formula	symmetry	theory	remark	convex hull distance ΔE_hull [meV atom⁻¹]
orthorhombic YbNiGa2	Cmcm	DFT (r2SCAN)	One compound that might be among its lowest competing phases, Yb2Ni5Ga5 (structure by analogy, space group Pm, with 36 atoms in its primitive cell), went uncalculated, so the energy above the hull may be too low	0.0